Computed values

MS0 gives the scandium titanium ruthenium nitride ScTi2RuN (No. 140) a unit cell volume of 287.3 Å³ and a number of formula units Z of 4.

LDA predicts that bct tin (No. 139) has a unit cell volume (2 atoms) of 52.42 Å³ and a volume per atom of 26.21 Å³.

r²SCAN gives Gd4FeO4Se4 (C2/m) a unit-cell volume of 514.5 Å³ and a number of formula units Z of 2.

r²SCAN gives Hf3Tc2Au intermetallic (No. 123) a volume of the conventional unit cell (Z = 1) of 107.8 Å³.

r²SCAN gives Li4CuCl5 (P4/nmm) a unit-cell volume (20 atoms) of 351.2 Å³.

PET-MAD-S 1.6+D3(BJ) (machine-learned potential) gives Cd2Zn2Se2TeS (No. 156) a unit cell volume of 206.8 Å³ and a number of atoms in the cell of 8.

HSEsol predicts that Mn2CoSn3 intermetallic (No. 65) has a volume of the conventional unit cell of 238.3 Å³ and a number of formula units Z of 2.

r²SCAN+rVV10 gives the sodium cadmium sulfide Na2CdS2 (No. 156) a conventional cell volume of 108.6 Å³, a number of formula units Z of 1 and a volume per atom of 21.71 Å³.

r²SCAN predicts that Hf3Zr2Ge3 (P63/mcm) has a unit cell volume of 309.0 Å³ and a number of atoms in the cell of 16.

PBEsol+D3(BJ) gives Cs2SiP2 (Ibam) a unit-cell volume of 600.8 Å³ and a number of formula units Z of 4.

rev-vdW-DF2 gives Ge2BiSbS5 (No. 160) a volume of the unit cell (hexagonal axes) of 633.5 Å³ and a number of formula units Z of 3.

PET-OMat-S (machine-learned potential) gives the platinum palladium germanide PtPd3Ge4 (No. 36) a volume of the unit cell (Z = 4) of 534.2 Å³ and a volume per atom of 16.69 Å³.

HSEsol gives Cs16Ag7Bi8GaBr48 (No. 148) a unit cell volume (hexagonal axes) of 8503 Å³ and a number of atoms in the cell of 240.

r²SCAN gives CoPt4CuAl2 intermetallic (No. 123) a unit cell volume of 221.1 Å³ and a number of atoms in the cell of 16.

r²SCAN+rVV10 predicts that BaAs2S4 (No. 1) has a conventional cell volume (7 atoms) of 179.6 Å³.

r²SCAN gives NbInPb intermetallic (No. 63) a volume of the unit cell of 264.9 Å³ and a number of atoms in the cell of 12.

LDA+SOC gives NbO (R-3m) a volume of the unit cell (hexagonal axes) of 62.31 Å³, a number of atoms in the cell of 6 and a volume per atom of 10.38 Å³.

r²SCAN+rVV10 predicts that CaGeBr4 (No. 166) has a cell volume V (hexagonal axes, 36 atoms) of 1102 Å³ and a volume per atom of 30.62 Å³.

r²SCAN+rVV10 gives the copper tin phosphide CuSnP (No. 164) a unit cell volume (66 atoms) of 1201 Å³.

r²SCAN predicts that the titanium zinc antimonide Ti2ZnSb3 (No. 115) has a cell volume V of 121.3 Å³ and a number of formula units Z of 1.

vdW-DF-cx gives tetradymite-type Sb2Te2Se (No. 166) a volume of the conventional unit cell (hexagonal axes, 15 atoms) of 451.6 Å³.

EAM (force field) gives Ta3W intermetallic (No. 10) a unit cell volume (4 atoms) of 69.49 Å³.

r²SCAN predicts that the potassium cobalt selenide KCoSe2 (No. 160) has a cell volume (hexagonal axes) of 255.1 Å³, a number of atoms in the cell of 12 and a volume per atom of 21.26 Å³.

r²SCAN+rVV10 gives the lithium zinc gallium phosphide Li2Zn2Ga3P5 (No. 119) a volume of the conventional unit cell of 424.1 Å³ and a number of formula units Z of 2.

MS0 gives Hf4ZnC2P (P-6m2) a unit cell volume of 124.3 Å³ and a number of formula units Z of 1.

r²SCAN gives ScB2N3 (No. 36) a unit cell volume of 209.0 Å³ and a number of formula units Z of 4.

r²SCAN gives Cs3Sb2I9 (P63/mmc) a volume of the conventional unit cell (28 atoms) of 1323 Å³ and a volume per atom of 47.26 Å³.

HSE predicts that the zinc hafnium titanium nitride Zn2HfTiN4 (No. 7) has a unit-cell volume of 182.1 Å³, a number of formula units Z of 2 and a volume per atom of 11.38 Å³.

r²SCAN gives the magnesium mercury beryllium sulfide MgHg2Be2S5 (No. 119) a cell volume V of 404.2 Å³ and a number of formula units Z of 2.

r²SCAN gives the barium technetium oxide Ba4TcO6 (No. 123) a volume of the unit cell (Z = 2) of 390.3 Å³.

revTPSS gives Zn4Te3Se (No. 215) a conventional cell volume of 214.1 Å³, a number of formula units Z of 1 and a volume per atom of 26.76 Å³.

r²SCAN gives Zn2PH (No. 187) a conventional cell volume of 64.03 Å³ and a number of atoms in the cell of 4.